Computed values

According to WC, Rb<sub>3</sub>SF in Pm-3m has a unit cell volume (Z = 1) of 146.2 Å³.

At the r²SCAN level, In<sub>2</sub>GaTe<sub>2</sub>Se in I4mm shows a unit cell volume (Z = 2) of 325.1 Å³.

According to r2SCAN+D3(BJ), NbMo<sub>3</sub>Se<sub>8</sub> in P-6m2 has a unit cell volume (Z = 1) of 250.1 Å³.

According to r²SCAN, Mg<sub>2</sub>Sn<sub>3</sub>O<sub>8</sub> in P6<sub>3</sub>mc has a unit-cell volume (Z = 2) of 315.1 Å³.